Calculations on trigonal TlZr$_2$BI$_2$ in P$\bar{3}$m1 with DFT-r2SCAN yield a conventional cell volume of 155.8 Å³ and a number of formula units Z of 1.

Calculations on calcite-type gallium borate with PBE+D3 yield a cell volume V (hexagonal axes, Z = 6) of 263.4 Å³.

With DFT-r2SCAN, we obtain for tetragonal Dy$_2$Ir$_2$Sn in P4/mbm a conventional cell volume of 211.7 Å³ and a number of atoms in the cell of 10.

With PET-OMAD-S (machine-learned potential), we obtain for orthorhombic ordered In$_{1.5}$Ga$_{0.5}$AsBi in Pmm2 a unit cell volume (8 atoms) of 250.4 Å³ and a volume per atom of 31.29 Å³.

With DFT-PBEsol, we obtain for Sr2YTaO6 in Amm2 a volume of the conventional unit cell of 297.5 Å³, a number of formula units Z of 2 and a volume per atom of 14.88 Å³.

Calculations on monoclinic MgV$_3$O$_6$ in P2$_1$ with r²SCAN+D3 yield a volume of the conventional unit cell (Z = 2) of 195.8 Å³.

Calculations on rhombohedral Na$_3$Fe$_3$NiO$_8$ in R$\bar{3}$m with DFT-PBEsol (remark: doubtful) yield a volume of the conventional unit cell (hexagonal axes, Z = 3) of 446.9 Å³.

With MACE-MPA-0 (machine-learned potential), we obtain for SrBi2In2O7 in R32 a unit cell volume (hexagonal axes) of 745.2 Å³ and a number of formula units Z of 3.

With PET-OMat-S (machine-learned potential), we obtain for cubic Ti$_3$Sb in Pm$\bar{3}$n a unit cell volume of 142.0 Å³ and a number of atoms in the cell of 8.

Calculations on rhombohedral Ti$_2$CrMo$_3$ in R$\bar{3}$m with DFT-HSE06 yield a unit cell volume (hexagonal axes, 18 atoms) of 281.6 Å³.

With DFT-r2SCAN, we obtain for orthorhombic Rb$_3$SbS$_4$ in Cmc2$_1$ a cell volume of 1061 Å³ and a number of formula units Z of 4.

Calculations on monoclinic Tl$_2$SnGeCl$_6$ in Pm with DFT (LDA) yield a volume of the conventional unit cell of 264.3 Å³ and a number of formula units Z of 1.